Simulation summary

With HSE06, we obtain for MnCa₂O₃ (Immm) a unit cell volume (12 atoms) of 152.4 Å³.
With PET-OMat-S (machine-learned potential), we obtain for ZnPb₃S₄ (P4̄3m) a cell volume V (8 atoms) of 253.4 Å³.
With r²SCAN+U, we obtain for MnCeNa₂O₄ (I4̄m2) a unit cell volume (Z = 2) of 204.8 Å³.
Calculations on TlI3 (I4/mmm) with PBE+D3(BJ) yield a conventional cell volume of 310.2 Å³ and a number of formula units Z of 2.
With SCAN, we obtain for BiIn₂ (Fm3̄m) a unit cell volume of 408.4 Å³ and a number of formula units Z of 4.
With PBEsol, we obtain for PtNaRbI₆ (F4̄3m) a unit cell volume of 1343 Å³ and a number of formula units Z of 4.
With optB86b-vdW, we obtain for La₃O₄Br (P4/mmm) a unit-cell volume of 157.1 Å³ and a number of formula units Z of 1.
Calculations on Au₄BaP₂ (R3̄m) with PET-OMAD-S (machine-learned potential) yield a conventional cell volume (hexagonal axes) of 422.0 Å³ and a number of formula units Z of 3.
With BEEF-vdW, we obtain for Hf3ZrC3N (Amm2) a cell volume V (Z = 2) of 199.7 Å³ and a volume per atom of 12.48 Å³.
Calculations on Ni₄GeSi₃ (P2₁) with PBEsol yield a volume of the unit cell of 194.3 Å³, a number of formula units Z of 2 and a volume per atom of 12.15 Å³.
Calculations on CaLiP (P6₃/mmc) with HSE06 yield a cell volume (6 atoms) of 115.3 Å³ and a volume per atom of 19.22 Å³.
Calculations on CoBiF₆ (P2/c) with r²SCAN+U yield a cell volume of 204.8 Å³ and a number of formula units Z of 2.
Calculations on GaAu₆Sb (Pmm2) with PBEsol yield a conventional cell volume (8 atoms) of 143.7 Å³ and a volume per atom of 17.97 Å³.
Calculations on Ba4Ta2O9 (P63/m) with optPBE-vdW yield a conventional cell volume of 541.8 Å³, a number of atoms in the cell of 30 and a volume per atom of 18.06 Å³.
With optB88-vdW, we obtain for ordered CsCl₀.₆Br₀.₄ (Immm) a volume of the unit cell (20 atoms) of 875.0 Å³ and a volume per atom of 43.75 Å³.
Calculations on niobium (Im3̄m) with PBEsol yield a unit cell volume (2 atoms) of 34.94 Å³ and a volume per atom of 17.47 Å³.